Computed values

When Ca3Ag2In7 (R-3m) is calculated with r2SCAN, the (ρλ)_max (worst transport axis) is 24.9 ×10⁻¹⁶ Ω m².
We ran r2SCAN on Hf₃TaN (Pmn2₁, orthorhombic) and found that its (ρλ)_max (worst transport axis) is 64.4 ×10⁻¹⁶ Ω m².
We ran r2SCAN on BaZn₂GaSi (I4mm, tetragonal) and found that its (ρλ)_max (worst transport axis) is 22.6 ×10⁻¹⁶ Ω m².
When LaRhAuGa₂ (P4/nmm, tetragonal) is calculated with r2SCAN, the (ρλ)_max (worst transport axis) is 21.5 ×10⁻¹⁶ Ω m².
We ran r2SCAN on LaMgAu₂Al₂ (P-3m1, trigonal) and found that its (ρλ)_max (worst transport axis) is 26.7 ×10⁻¹⁶ Ω m².
We ran r2SCAN on Y2Cu2Zn (Immm) and found that its (ρλ)_max (worst transport axis) is 20.3 ×10⁻¹⁶ Ω m² and its spin polarization P of the electric current is 5 %.
When V₂AuGa (P4/nmm, tetragonal) is calculated with r2SCAN, the (ρλ)_max (worst transport axis) is 154 ×10⁻¹⁶ Ω m².
We ran r2SCAN on MgGa₉Al₂ (P4/mmm, tetragonal) and found that its (ρλ)_max (worst transport axis) is 8.21 ×10⁻¹⁶ Ω m².
We ran r2SCAN on ZrV6P4 (P-6m2) and found that its (ρλ)_max (worst transport axis) is 34.8 ×10⁻¹⁶ Ω m² and its spin polarization P of the electric current is 14 %.
When Pd₂PtAs (Cmcm, orthorhombic) is calculated with r2SCAN, the (ρλ)_max (worst transport axis) is 19.6 ×10⁻¹⁶ Ω m².
We ran r2SCAN+rVV10 on Y₆BeBr₁₀ (P-1, triclinic) and found that its (ρλ)_max (worst transport axis) is 102 ×10⁻¹⁶ Ω m² and its spin polarization P of the electric current is -14 %.
We ran r2SCAN on Ti2Ta4Ge3C3 (C2/c) and found that its (ρλ)_max (worst transport axis) is 20.3 ×10⁻¹⁶ Ω m².
We ran r2SCAN on Pd₂Ag₂AuIn₂ (C2/m, monoclinic) and found that its (ρλ)_max (worst transport axis) is 13.5 ×10⁻¹⁶ Ω m².
When Sr2Pd4CuGa3 (P-4m2) is calculated with r2SCAN, the (ρλ)_max (worst transport axis) is 25.8 ×10⁻¹⁶ Ω m².
We ran r2SCAN on ZrCu₇In₅ (Imm2, orthorhombic) and found that its (ρλ)_max (worst transport axis) is 20.4 ×10⁻¹⁶ Ω m².
We ran r2SCAN on ScMoB₂ (Amm2, orthorhombic) and found that its (ρλ)_max (worst transport axis) is 38.4 ×10⁻¹⁶ Ω m².